Zr₃Lu (P4/mmm, tetragonal) by PBEsol -> lowest Γ-point phonon frequency excluding acoustic modes (imaginary reported as negative) 65.56 1/cm
ZnBa₃ON₂ (P4/mmm, tetragonal), holes by r²SCAN + SOC (remark: The undoped crystal's own electrons and holes change the coefficient by 10 μV/K or more up to 10¹⁸ per cm³ at 600 K and up to 10¹⁹ at 900 K, and the second set's often at heavier doping and lower temperature too. Those values, of which some even have their sign reversed, hang on the gap, and on giving electrons and holes the same relaxation time. r2SCAN usually makes a gap too narrow. HSE06 gives these bands a gap of 1.21 eV) -> maximum PF/τ at room temperature with a Seebeck coefficient of at least 100 μV/K in magnitude 21 ×10¹⁰ W/(m K² s)
α-Gd₂NCl₃ by r²SCAN shifted to the HSE06 gap -> long-wavelength limit of the optical refractive index n_∞ 2.01, electronic dielectric constant 4.04, real refractive index (589 nm) 2.06, zero-frequency electronic birefringence Δn(0) 0.043, refractive-index anisotropy at 589 nm 0.050, Abbe no. 30
Al₂Fe₃Ge (P3̄m1, trigonal) by PBEsol -> crystal density 7.154 g cm⁻³, average nearest-neighbor distance ⟨d_NN⟩ 2.435 Å, a-axis lattice constant 4.007 Å, cell parameter along the c axis 4.911 Å, ⟨d_NN⟩ (Ge site, 8-fold coordination) 2.441 Å
Ag₃Sn(100)/SrAu₂O₄(100) interface by r²SCAN+rVV10 (remark: this method failed a lab check: work of separation) -> work of separation W_sep 2.14 J/m²
MnBi₂CaO₆ (R3, rhombohedral) by r²SCAN+U and HSE06 -> ε_s 38
YCoF5 (C2/c) by r²SCAN+U -> bulk-to-shear modulus ratio 2.74, longitudinal speed of sound 6.02 km/s, transverse speed of sound 2.98 km/s, v_m 3.35 km/s, Θ_D 408 K, minimum lattice thermal conductivity 1.1 W/mK
antifluorite Rb2Te (Fm-3m), electrons by HSE06 + SOC -> 600 K Seebeck coefficient when doped to 1e+18 carriers per cubic centimeter -434 μV/K, 600 K Seebeck coefficient when doped to 1e+19 carriers per cubic centimeter -241 μV/K, 600 K Seebeck coefficient when doped to 1e+20 carriers per cubic centimeter -85 μV/K